We ran r²SCAN, from the optical spectrum on the Pt-In-Al compound PtInAl in P4/mmm and found that its ħω_p (Drude) is 6.95 eV.
When the Ca-Pd-In compound CaPdIn in Pnma is calculated with r²SCAN, from the optical spectrum, the ħω_p (Drude) is 4.36 eV.
When the Pd-Au-Al compound PdAu2Al6 in Immm is calculated with r²SCAN, from the optical spectrum, the ħω_p (Drude) is 7.73 eV.
When ZrSiSb in Pnma is calculated with r²SCAN, from the optical spectrum, the ħω_p (Drude) is 3.45 eV.
When the Ba-Mg-Bi compound BaMgBi2 in I4/mmm is calculated with r²SCAN+rVV10, from the optical spectrum, the ħω_p (Drude) is 3.32 eV.
When potassium cadmium arsenide (K4Cd6As5) in I4/mmm (wavelength: 1550, thickness: 10) is calculated with r²SCAN, from the optical spectrum, the ħω_p (Drude) is 2.45 eV.
We ran r²SCAN, from the optical spectrum on LiRhGa2 in Fm-3m and found that its ħω_p (Drude) is 7.58 eV.
When the Ba-Pt-Al compound BaPt2Al2 in I4/mmm is calculated with r²SCAN, from the optical spectrum, the ħω_p (Drude) is 5.06 eV.
We ran PBEsol, from the optical spectrum on Zr3P2Te in R-3m (wavelength: 633, thickness: 10) and found that its ħω_p (Drude) is 3.67 eV.
We ran r²SCAN, from the optical spectrum on the Pt-Cd compound PtCd3 in P4/mmm and found that its ħω_p (Drude) is 8.09 eV.
We ran r²SCAN, from the optical spectrum on bismuth thorium telluride (BiThTe) in P4/nmm and found that its ħω_p (Drude) is 4.42 eV.
We ran r²SCAN+rVV10, from the optical spectrum on HfGeSe in P4/nmm and found that its ħω_p (Drude) is 2.76 eV.
We ran PBE, from the optical spectrum on the Zr-Ru-Pd compound Zr3Ru2Pd in P-3m1 (wavelength: 633, thickness: 10) and found that its ħω_p (Drude) is 4.09 eV.
When strontium tin germanide (SrSnGe2) in P4/mmm (wavelength: 532, thickness: 10) is calculated with PBEsol, from the optical spectrum, the ħω_p (Drude) is 6.06 eV.
We ran PBEsol, from the optical spectrum on lithium niobium ruthenium telluride (Li19Nb3Ru2Te6) in P4mm (wavelength: 633, thickness: 10) and found that its ħω_p (Drude) is 2.01 eV.
When the La-Ag-Cd compound LaAgCd in P-6m2 (wavelength: 633, thickness: 10) is calculated with r²SCAN, from the optical spectrum, the ħω_p (Drude) is 3.96 eV.
We ran r²SCAN+rVV10, from the optical spectrum on ZrSb in P213 and found that its ħω_p (Drude) is 3.84 eV.
We ran r²SCAN, from the optical spectrum on the Y-Pd-Tl compound YPd2Tl in Fm-3m and found that its ħω_p (Drude) is 6.08 eV.
When zirconium chromium boride (ZrCrB4) in Cmmm (wavelength: 633, thickness: 10) is calculated with r²SCAN, from the optical spectrum, the ħω_p (Drude) is 3.06 eV.
We ran r²SCAN+rVV10, from the optical spectrum on In13N3 in R3m (wavelength: 633, thickness: 10) and found that its ħω_p (Drude) is 5.52 eV.
When LuHfSbTe in R3m (wavelength: 800, thickness: 10) is calculated with PBEsol, from the optical spectrum, the ħω_p (Drude) is 4.36 eV.
When HfSeI in P42/mmc is calculated with r²SCAN+rVV10, from the optical spectrum, the ħω_p (Drude) is 2.91 eV.
When Ca2ThS3 in P-3m1 is calculated with r²SCAN, from the optical spectrum, the ħω_p (Drude) is 2.72 eV.
When the Cs-Rb compound CsRb2 in P63/mmc (wavelength: 633, thickness: 10) is calculated with r²SCAN, from the optical spectrum, the ħω_p (Drude) is 3.39 eV.
We ran r²SCAN, from the optical spectrum on CrB-type NbB in Cmcm and found that its ħω_p (Drude) is 4.88 eV.
We ran r²SCAN, from the optical spectrum on Na3BaHg2 in P6/mmm and found that its ħω_p (Drude) is 3.92 eV.
When Hf2B3Cl in P-3m1 is calculated with r²SCAN+rVV10, from the optical spectrum, the ħω_p (Drude) is 3.51 eV.
We ran r²SCAN+rVV10, from the optical spectrum on Zr2N2Po in P63/mmc and found that its ħω_p (Drude) is 3.02 eV.
We ran r²SCAN, from the optical spectrum on yttrium zirconium antimonide (YZrSb) in I4/mmm and found that its ħω_p (Drude) is 3.32 eV.
We ran r²SCAN, from the optical spectrum on lutetium nickel germanide (LuNiGe2) in Cmcm and found that its ħω_p (Drude) is 4.74 eV.
When Li12BaSn in Fm-3c is calculated with r²SCAN, from the optical spectrum, the ħω_p (Drude) is 2.80 eV.
When lithium bismuth antimonide (LiBi2Sb) in P4/mmm is calculated with r²SCAN+rVV10, from the optical spectrum, the ħω_p (Drude) is 9.51 eV.